DFT results

At the PBEsol+DMFT level, Mg3RhGa2 (Immm, #71) shows a largest lasting moment of a d shell in the paramagnet of 0.066 μB, a largest instantaneous moment of a d shell of 1.048 μB and a mass enhancement of the quasiparticles of 1.040.

At the PBEsol+DMFT level, a (101) surface slab of ZrTiAg (about 10 Å thick, with Li for the outermost Ag) shows a largest lasting moment of a d shell in the paramagnet of 0.531 μB, a largest instantaneous moment of a d shell of 1.758 μB and a mass enhancement of the quasiparticles of 1.162.

According to PBEsol+DMFT, a neutral Cu vacancy in Ca3Cu2Mn2As4 (P-3m1) (33-atom cell) has a largest lasting moment of a d shell in the paramagnet of 3.905 μB and a largest instantaneous moment of a d shell of 4.004 μB.

According to PBEsol+DMFT, TiSiO4 (I41/a) has a largest lasting moment of a d shell in the paramagnet of 0.060 μB and a largest instantaneous moment of a d shell of 1.156 μB.

At the PBEsol+DMFT level, Fe3InSnPb (Amm2, #38) shows a largest lasting moment of a d shell in the paramagnet of 1.865 μB, a largest instantaneous moment of a d shell of 2.353 μB and a mass enhancement of the quasiparticles of 5.029.

At the PBEsol+DMFT level, a freestanding sheet of TaNiTe2 (Pmna, #53) (1 layer) shows a largest lasting moment of a d shell in the paramagnet of 0.047 μB, a largest instantaneous moment of a d shell of 0.981 μB and a mass enhancement of the quasiparticles of 1.066.

According to PBEsol+DMFT, FePdPt2 (P4/mmm, #123) (+1.5% uniaxial strain along [110], other dimensions held) has a largest lasting moment of a d shell in the paramagnet of 2.955 μB and a largest instantaneous moment of a d shell of 3.083 μB.

According to PBEsol+DMFT, BaRhSO6 (P312, #149) has a largest lasting moment of a d shell in the paramagnet of 0.781 μB and a largest instantaneous moment of a d shell of 1.404 μB.

At the PBEsol+DMFT level, NbV2Ga2 (001) (C2/m, #12) (9.7 Å film) shows a largest lasting moment of a d shell in the paramagnet of 2.470 μB and a largest instantaneous moment of a d shell of 2.931 μB.

According to PBEsol+DMFT, Sc3Ir2Co (P-3m1, #164) has a largest lasting moment of a d shell in the paramagnet of 0.392 μB and a largest instantaneous moment of a d shell of 1.452 μB.

According to PBEsol+DMFT, Ru has a largest lasting moment of a d shell in the paramagnet of 0.083 μB, a largest instantaneous moment of a d shell of 1.584 μB and a mass enhancement of the quasiparticles of 1.184.

At the PBEsol+DMFT level, HfMnCoPt (Pmmm) (on the lattice of VMnCoPt) shows a largest lasting moment of a d shell in the paramagnet of 1.863 μB and a largest instantaneous moment of a d shell of 2.545 μB.

According to PBEsol+DMFT, Zr3Pd2Ni2Bi2P2 (Pm, #6) has a largest lasting moment of a d shell in the paramagnet of 0.039 μB, a largest instantaneous moment of a d shell of 0.977 μB and a mass enhancement of the quasiparticles of 1.073.

At the PBEsol+DMFT level, ScCr2Ge2 (I4/mmm) (-1.5% biaxial strain in the (001) plane) shows a largest lasting moment of a d shell in the paramagnet of 2.313 μB and a largest instantaneous moment of a d shell of 2.964 μB.

According to PBEsol+DMFT, the (11-20) surface of Co2AgAl4 (R-3m) (4.2 Å film) has a largest lasting moment of a d shell in the paramagnet of 0.838 μB, a largest instantaneous moment of a d shell of 1.532 μB and a mass enhancement of the quasiparticles of 2.323.

According to PBEsol+DMFT, NbCo2Pb (Fm-3m, #225) has a largest lasting moment of a d shell in the paramagnet of 0.601 μB, a largest instantaneous moment of a d shell of 1.708 μB and a mass enhancement of the quasiparticles of 1.928.

According to PBEsol+DMFT, CrPd3Au (001) (C2/c, #15) (4.5 Å film) (remark: not the ground state) has a largest lasting moment of a d shell in the paramagnet of 4.450 μB and a largest instantaneous moment of a d shell of 4.520 μB.

According to PBEsol+DMFT, Lu3NiGa2In3 (P-62m, #189) has a largest lasting moment of a d shell in the paramagnet of 0.028 μB, a largest instantaneous moment of a d shell of 0.990 μB and a mass enhancement of the quasiparticles of 1.033.

At the PBEsol+DMFT level, MnAg2Ga (P4/mmm, #123) shows a largest lasting moment of a d shell in the paramagnet of 3.497 μB and a largest instantaneous moment of a d shell of 3.632 μB.

According to PBEsol+DMFT, Si substituting for Mn in Cu2Sb-type MnAlGe (P4/nmm) (1 in 8) has a largest lasting moment of a d shell in the paramagnet of 2.128 μB and a largest instantaneous moment of a d shell of 2.702 μB.

At the PBEsol+DMFT level, a (100) surface slab of MnAl (about 8 Å thick (on the ordered crystal's own axes), with In for the outermost Al) shows a largest lasting moment of a d shell in the paramagnet of 2.879 μB and a largest instantaneous moment of a d shell of 3.193 μB.

At the PBEsol+DMFT level, ScNb2Al4 (I4/mmm, #139) shows a largest lasting moment of a d shell in the paramagnet of 0.041 μB, a largest instantaneous moment of a d shell of 1.753 μB and a mass enhancement of the quasiparticles of 1.063.

According to PBEsol+DMFT, Mn2Ge (I4/mmm) has a largest lasting moment of a d shell in the paramagnet of 3.400 μB and a largest instantaneous moment of a d shell of 3.582 μB.

According to PBEsol+DMFT, La4Ru4Si3Ge (I4mm, #107) (at 1.5 GPa) has a largest lasting moment of a d shell in the paramagnet of 0.060 μB, a largest instantaneous moment of a d shell of 1.455 μB and a mass enhancement of the quasiparticles of 1.044.

According to PBEsol+DMFT, Ti2InGa (110) (P4/mmm, #123) (4.1 Å film) has a largest lasting moment of a d shell in the paramagnet of 0.784 μB, a largest instantaneous moment of a d shell of 1.779 μB and a mass enhancement of the quasiparticles of 2.080.

At the PBEsol+DMFT level, MnFeCo2Ge2 (P2_1/c, #14) (2 + 2 superlattice) shows a largest lasting moment of a d shell in the paramagnet of 3.240 μB and a largest instantaneous moment of a d shell of 3.453 μB.

According to PBEsol+DMFT, a (100) surface slab of PtZn3 (about 8 Å thick, with Ni for the outermost Pt) has a largest lasting moment of a d shell in the paramagnet of 0.033 μB, a largest instantaneous moment of a d shell of 0.884 μB and a mass enhancement of the quasiparticles of 1.075.

At the PBEsol+DMFT level, Fe substituting for Ru (Fe_Ru) (site 4 of 4) in Ru7Co (P-6m2, #187) (14.3% Fe) shows a largest lasting moment of a d shell in the paramagnet of 1.156 μB and a largest instantaneous moment of a d shell of 2.190 μB.

According to PBEsol+DMFT, SrFeBi2O6 (R3, #146) has a largest lasting moment of a d shell in the paramagnet of 4.699 μB and a largest instantaneous moment of a d shell of 4.729 μB.

At the PBEsol+DMFT level, FeAuSb4 (P2/m, #10) shows a largest lasting moment of a d shell in the paramagnet of 0.466 μB, a largest instantaneous moment of a d shell of 1.695 μB and a mass enhancement of the quasiparticles of 1.397.

At the PBEsol+DMFT level, Sr2FeTaO6 (P4/mmm, #123) (+1% biaxial strain in the (001) plane) shows a largest lasting moment of a d shell in the paramagnet of 4.621 μB and a largest instantaneous moment of a d shell of 4.658 μB.

According to PBEsol+DMFT, MoSi2-type Cr2Al (+0.5% uniaxial strain along [001]) has a largest lasting moment of a d shell in the paramagnet of 0.272 μB, a largest instantaneous moment of a d shell of 1.950 μB and a mass enhancement of the quasiparticles of 1.333.